MACE-MPA-0 (machine-learned potential) gives CaZnO2 (P3m1) a unit-cell volume of 60.62 Å³ and a number of atoms in the cell of 4.

DFT (PBE) predicts that Mg₃Al₂N₄ (C2/c) has a unit-cell volume of 399.2 Å³, a number of formula units Z of 4 and a volume per atom of 11.09 Å³.